Computed values

According to DFT-LDA, cubic F6K2Si [Fm-3m, No. 225] has a conventional cell volume (Z = 4) of 448.9 Å³.